{"compound": "SiAlScTiOx glass (Si:Al:Sc:Ti = 52:19:19:10)", "method": "HSE06", "remark": "a learned potential made the glass", "calculated gap with tail states [eV]": 4.758}